Simulation summary

formula	theory	result
Fm-3m CaO(100) on P3121 AlAsO4(01-12)	r²SCAN+rVV10	shortest distance across 1.78 Å
Ba$_3$SnO(100) on a Ca$_2$GeO$_4$(010) substrate	r²SCAN+rVV10	shortest distance across 2.18 Å; interface dipole 0.89 eV
Im-3m Ta(110) on R-3m Sb2Te2Se(0001)	r²SCAN+rVV10	shortest distance across 2.70 Å; interface dipole 0.715 eV
V$_2$AlC(0001) on an InGaZnO$_4$(11$\bar{2}$0) substrate	r²SCAN+rVV10	shortest distance across 1.91 Å; interface dipole 0.96 eV
orthorhombic ZrSi2 (010)/rhombohedral LiCoO2 (10-14) interface	r²SCAN+rVV10	shortest distance across 2.15 Å; interface dipole -0.176 eV